Computed values

Formula, Symmetry, Theory, Result
Ni1 Ti1 Y1, P4/nmm, revTPSS, net moment 0.00 μB per formula unit
matlockite-type calcium chloride fluoride, -, rev-vdW-DF2, total magnetic moment 0.00 μB per formula unit